{"compound": "Sn2Al3CoSc3", "space_group": "P-62m, No. 189", "method": "r2SCAN+rVV10", "cell volume V (9 atoms) [Å³]": 169.1}
{"compound": "rock-salt sodium bromide", "method": "DFT (PBE)", "cell volume V (Z = 4) [Å³]": 218.4}
{"compound": "Al2CuPtIr2", "space_group": "C2, No. 5", "method": "HSE06 hybrid DFT", "unit cell volume (12 atoms) [Å³]": 165.4}
{"compound": "Cs4Th3O8", "space_group": "R-3m", "method": "DFT (PBE)", "volume of the unit cell (hexagonal axes) [Å³]": 1056, "number of formula units Z": 3, "volume per atom [Å³]": 23.46}